r2SCAN run on Sc2Pd2Bi (P4/mbm) finished: interband ε2 (0.5 eV) = 31, interband ε2 (0.75 eV) = 32, interband ε2 (1 eV) = 37, interband ε2 (1.25 eV) = 29, interband ε2 (1.5 eV) = 25, interband ε2 (2 eV) = 23